Computed values

Q: What does r²SCAN+D3(BJ) give for Mo3SnS8 (space group P-6m2)?
A: The volume of the unit cell (12 atoms) is 227.3 Å³ and the volume per atom is 18.95 Å³.

Task: estimate the r²SCAN result for B3O6Ti (space group C2/m, monoclinic).
Answer: volume of the unit cell (40 atoms) 493.2 Å³ and volume per atom 12.33 Å³

Task: estimate the GGA-PBEsol result for AlAuF6Rb2 (space group Fm-3m, cubic).
Answer: volume of the unit cell (Z = 4) 627.9 Å³

Task: estimate the r²SCAN result for Ni16Si7Ti6 G-phase.
Answer: volume of the unit cell (116 atoms) 1363 Å³

Task: estimate the DFT-LDA result for diamond-cubic germanium.
Answer: volume of the unit cell 178.6 Å³, number of atoms in the cell 8 and volume per atom 22.33 Å³

Task: estimate the r²SCAN+rVV10 result for Cl6ErMgNa (space group C2, monoclinic).
Answer: volume of the unit cell (18 atoms) 445.0 Å³

Task: estimate the vdW-DF3-opt2 result for chromium(III) chloride (space group C2/m, monoclinic).
Answer: volume of the unit cell (16 atoms) 349.9 Å³

Q: What does PET-MAD-S 1.6 (machine-learned potential) give for LuGaAl2S6 (space group R3)?
A: The volume of the unit cell (hexagonal axes, 30 atoms) is 572.3 Å³.